| Crystal | Symmetry | Functional | Remark | Result |
|---|---|---|---|---|
| HfZr2Se6 | R-3 | PBE+D3(BJ) | - | conventional cell volume (hexagonal axes, Z = 3) 656.5 Å³ |
| LiZnNbO₄ | No. 91 | DFT-PBEsol | - | conventional cell volume (Z = 4) 306.9 Å³ |
| Ga2AsSb | P-4m2 | PET-OMat-S (machine-learned potential) | - | conventional cell volume 214.7 Å³; number of formula units Z 2 |
| Hf₂Co₂Pt | No. 127 | PET-OMat-S (machine-learned potential) | - | conventional cell volume (Z = 2) 154.9 Å³ |
| Ba₂Ni₉B₆ | No. 166 | DFT-PBE | - | conventional cell volume (hexagonal axes) 635.5 Å³; number of atoms in the cell 51; volume per atom 12.46 Å³ |
| Cd₇Zn₂₄AlPTe₃₁ | No. 8 | HSEsol | - | conventional cell volume 3700 Å³; number of formula units Z 2 |
| Ni₂B₂O | No. 139 | DFT-PBE | - | conventional cell volume 114.5 Å³; number of formula units Z 2; volume per atom 11.45 Å³ |
| gamma-Ni₂Zn₁₁ | - | DFT-r2SCAN | - | conventional cell volume 684.8 Å³; number of atoms in the cell 52 |
| Cr2V3I12 | C2/m | r2SCAN+rVV10 | - | conventional cell volume 1123 Å³; number of formula units Z 2; volume per atom 33.03 Å³ |
| TiS2 | P63mc | rVV10 | - | conventional cell volume 119.5 Å³; number of atoms in the cell 6 |
| Ti₂TaMn | No. 123 | DFT-r2SCAN | - | conventional cell volume 61.39 Å³; number of formula units Z 1 |
| Sr₂FeO₃Br | No. 107 | r2SCAN+U+rVV10 | - | conventional cell volume (14 atoms) 250.9 Å³ |
| InB₄P₃N₂ | No. 160 | r2SCAN+rVV10 | - | conventional cell volume (hexagonal axes, 30 atoms) 334.7 Å³; volume per atom 11.16 Å³ |
| Ga7InN8 | Cmmm | DFT-r2SCAN | - | conventional cell volume 315.8 Å³; number of formula units Z 2 |
| UNi₂Si₂ | No. 129 | DFT-r2SCAN | doubtful | conventional cell volume (10 atoms) 147.4 Å³ |
| BaCaAg₂P₂ | No. 164 | DFT-PBEsol | - | conventional cell volume 134.5 Å³; number of atoms in the cell 6; volume per atom 22.42 Å³ |
| LaCo2SiP | I4mm | MACE-MPA-0 (machine-learned potential) | - | conventional cell volume 156.8 Å³; number of formula units Z 2 |
| CdSnPAs | No. 160 | DFT-PBEsol | - | conventional cell volume (hexagonal axes, 12 atoms) 321.9 Å³ |
| ZrHfAg | No. 129 | SG4 | - | conventional cell volume (Z = 2) 121.0 Å³ |
| In₆AlP₅As₂ | No. 160 | PET-OMat-S (machine-learned potential) | - | conventional cell volume (hexagonal axes, 42 atoms) 1111 Å³ |
| CsTlSnTe₃ | No. 63 | r2SCAN+rVV10 | - | conventional cell volume (24 atoms) 973.2 Å³ |
| SrCaCuAl | No. 8 | SevenNet-0 (machine-learned potential) | - | conventional cell volume (Z = 2) 252.2 Å³ |
| Mg₂BiSbO₆ | No. 148 | MACE-MPA-0 (machine-learned potential) | - | conventional cell volume (hexagonal axes) 390.1 Å³; number of formula units Z 3; volume per atom 13.00 Å³ |
| LaCuOTe | No. 129 | DFT-HSE06 | - | conventional cell volume (8 atoms) 164.4 Å³ |